Simulation summary

Q: What does r²SCAN+rVV10 give for amorphous As₃₃Se₆₇ (remark: a learned potential made the glass)?
A: The harmonic heat capacity (100 K) is 0.227 J/(g K), the harmonic heat capacity (150 K) is 0.268 J/(g K), the harmonic heat capacity (200 K) is 0.289 J/(g K), the harmonic heat capacity (250 K) is 0.299 J/(g K), the harmonic heat capacity (300 K) is 0.306 J/(g K) and the harmonic heat capacity (400 K) is 0.312 J/(g K).

Task: estimate the r²SCAN with HSE06 band edges result for Ti₃O₃N₂ [Cm, #8] (remark: Its two limits cross in one growth, so at every Fermi level some native defect's formation energy is below zero, and by these energies the crystal would disorder or decompose in that growth).
Answer: p type limit above valence band 2.42 eV and n type limit below conduction band 0.89 eV

Q: What does r²SCAN+rVV10 with HSE06 band edges give for F4̄3m CdS(110) on a R3̄m RbLaS₂(101̄4) substrate?
A: The valence offset (film less substrate) is 0.336 eV and the conduction offset (film less substrate) is -0.982 eV.

Task: estimate the r²SCAN+rVV10 result for CaSr₂P₂ [Cmc2₁, #36].
Answer: shear modulus 23.3 GPa, Young's modulus 58.9 GPa, Poisson ratio 0.26, density 3.10 g/cm³, hydrostatic bulk modulus 40.7 GPa and universal anisotropy index 0.37

Task: estimate the r²SCAN+rVV10 with HSE06 band edges result for Ge-site Ga (Ga_{Ge}) in Ge₄TeSe₃ [R3m, #160] (site 9b at 0.16 0.84 0.33, in the growth that favours it most) (remark: further charges may be stable).
Answer: formation energy with Fermi level at valence band top (charge +1) 0.81 eV, formation energy with Fermi level at valence band top (charge 0) 0.85 eV and formation energy with Fermi level at valence band top (charge -1) 0.85 eV

Q: What does r²SCAN give for TcPaGe [Pnma, #62]?
A: The volume is 19 Å³/atom.

Task: estimate the HSE result for Al₄Co₂Mn [R3̄m, #166].
Answer: calculated band gap 0.0 eV

Q: What does r²SCAN+U give for FeMgGe₂O₆ [C2/c, #15] (at 600 K)?
A: The lattice thermal conductivity is 5.1 W/(m K), the isotopically pure lattice thermal conductivity is 5.1 W/(m K), the lattice thermal conductivity in 100 nm grains is 3.8 W/(m K), the lattice thermal diffusivity is 1.5 mm²/s, the isochoric heat capacity is 3.39 MJ/(m³ K) and the heat capacity weighted anharmonic linewidth percent of frequency is 3.2.

Q: What does r²SCAN shifted to the HSE06 gap give for RuLi₄SiO₆ [C2, #5]?
A: The calculated onset above band gap is 0.08 eV, the onset of direct absorption at 10 per μm is 2.06 eV, the direct absorption at 589 nm is 13 per μm and the efficiency of an ideal solar cell 0.5 μm thick by direct absorption is 17.2 %.

Q: What does r²SCAN+rVV10 give for the (010) surface of As2Te3O11 [P-1] (ending in O over Te, half a plane of O and As)?
A: The filled surface states above valence top is 0.27 eV, the empty surface states below conduction bottom is 0.53 eV and the tensile surface stress averaged over directions is 0.4 N/m.

Task: estimate the HSE result for wurtzite CoO [P6₃mc, #186].
Answer: calculated band gap 2.2 eV

Task: estimate the r²SCAN+rVV10 result for BiInPd [Cmcm, #63].
Answer: reflectance (450 nm) 62 %, reflectance (550 nm) 64 %, reflectance (633 nm) 66 % and reflectance (650 nm) 66 %

Q: What does r²SCAN with spin–orbit coupling give for Ni₂ScSi₃ [I4/mmm, #139]?
A: The spin magnetisation is 0.05 T.

Q: What does r²SCAN give for IrRuCaGe₂ [I4̄m2, #119]?
A: The resistivity times mean free path along worst axis is 20.7 ×10⁻¹⁶ Ω m².

Q: What does rev-vdW-DF2 give for NiAs-type MgTe [P63/mmc]?
A: The energy relative to the P-3m1 structure is -41.04 meV/atom.

Q: What does BEEF-vdW give for IrRu₂O₅ [C2/c, #15] (compare: mixture)?
A: The formation energy in BEEF-vdW is -0.725 eV per atom, the spread of the formation energy over BEEF-vdW's ensemble is 0.292 eV per atom, the spread of the energy above the mixture of its competing phases is 33 meV per atom and the share of the ensemble in which it lies below the mixture of its competing phases is 0.00 %.

Task: estimate the r²SCAN result for Ca2HfRuO6 [P21/c].
Answer: field gradient Vzz (Ca) -2.11 ×10²¹ V/m², field gradient's asymmetry (Ca) 0.06, quadrupole coupling size (Ca) 2.08 MHz, highest NQR line (Ca) 0.446 MHz, field gradient Vzz (Hf) -4.88 ×10²¹ V/m² and field gradient's asymmetry (Hf) 0.87

Q: What does SOGGA give for Pd₇Pt₃Fe₂ [C2/m, #12] (remark: doubtful: it includes the strain energy of another functional's geometry)?
A: The energy of formation is -0.1 eV/atom.

Task: estimate the r²SCAN result for Sc₄O₃N₂ [Cmcm, #63].
Answer: energy of formation -3.0 eV/atom

Q: What does HSE give for FeMn₂Sr₃O₉ [P3̄m1, #164]?
A: The sizes of the largest moments within atomic spheres (Fe) is 3.92 μB, the sizes of the largest moments within atomic spheres (Mn) is 2.64 μB and the sizes of the largest moments within atomic spheres (O) is 0.20 μB.

Q: What does r²SCAN give for the Mössbauer signal from 119Sn nuclei in Sn₂Zr₆P [P6̄2m, #189]?
A: The isomer shift against CaSnO3 or SnO2 (Sn) is 1.69 mm/s, the quadrupole splitting (Sn) is -0.80 mm/s, the field gradient Vzz (Sn) is 9.64 ×10²¹ V/m² and the field gradient's asymmetry (Sn) is 0.00.

Q: What does r²SCAN give for Li6Ag3Ta15O44 [R-3]?
A: The density is 7.71 g/cm³, the energy above competing phases is 67 meV/atom and the cohesive energy is 6.55 eV/atom.

Task: estimate the PBEsol+SOC result for substitutional Mo (Mo_{Si}) in Si-III (1 in 64) (remark: doubtful: the moment doesn't fit the electron count, so bands are partly filled on this k-mesh).
Answer: net spin moment of the cell 1.771 μB, largest spin moment on one atom 1.133 μB and largest orbital moment on one atom, in size 0.007 μB

Q: What does r²SCAN+rVV10 give for Bi₂Hf₃Te₂ [C2/m, #12]?
A: The states at Fermi level with spin-orbit coupling is 0.70 per eV per atom.